DFT results

| Compound | Space group | System | Theory | Result |
|---|---|---|---|---|
| LiScHf2O6 | R3 | with the lattice vectors of LiScPb2O6 | SevenNet-0+D3(BJ) (machine-learned potential) | elastic modulus C44 69.09 GPa; Voigt-Reuss-Hill Poisson ratio ν_VRH 0.211; longitudinal sound speed in the polycrystalline material 5.326 km/s; S-wave velocity of the polycrystalline material 3.223 km/s; θD from the mean sound velocity 455.2 K |
| (001) Hf2IrAl3 surface | Ama2 | - | r2SCAN | surface formation energy 2.15 J/m² |